Computed values

Calculations on hexagonal Ti (0001)/cubic BN (110) with r²SCAN+rVV10 yield a shortest interfacial contact distance of 1.95 Å and an interface dipole potential of -0.70 eV.
With r²SCAN, we obtain for BaPdBiO6 [P312] a ρ$_{calc}$ of 6.208 g/cm³, a nearest-neighbor distance averaged over all atoms of 2.071 Å, a lattice parameter a of 5.412 Å, a unit-cell edge length c of 5.787 Å and a ⟨d$_{NN}$⟩ (Pd site, 6-fold coordination) of 1.976 Å.
With r²SCAN+rVV10, we obtain for cubic Co$_{2}$MnSi (111)/rhombohedral YOF (0001) a shortest interfacial contact distance of 2.03 Å and an interface dipole potential of 1.22 eV.
With SCAN, we obtain for the Zr-Mg-Ga compound ZrMg$_{2}$Ga [I4/mmm, #139] (remark: doubtful: it includes the strain energy of another functional's geometry) a ΔH$_{f}$ of -0.16 eV per atom.
With r²SCAN, we obtain for Ca$_{3}$(BO$_{3}$)P [P6$_{3}$/mmc, #194] a cell volume per atom of 16.4 Å3/atom.
Calculations on the Mo-Ni-Pt compound MoNi$_{4}$Pt$_{3}$ [I4/mmm, #139] with r²SCAN yield an average QTAIM charge of Mo of 0.96 e, an average QTAIM charge of Ni of 0.18 e and an average QTAIM charge of Pt of -0.57 e.
With r²SCAN+rVV10 shifted to the HSE06 gap, we obtain for Ge2P2Se6 [Pc] a computed absorption onset energy minus bandgap of 0.19 eV, a threshold energy for direct absorption of 10 per micrometer of 2.76 eV, a direct absorption coefficient at 589 nm of 0.00 per μm and an ideal solar cell efficiency η (thickness L = 0.5 μm, direct absorption) of 13.7 %.
With r²SCAN+rVV10, we obtain for potassium gallium chloride (KGaCl$_{3}$) [P2$_{1}$/c, #14] a normalized first moment of the occupied Cl 3p projected density of states about the VBM of -2.25 eV.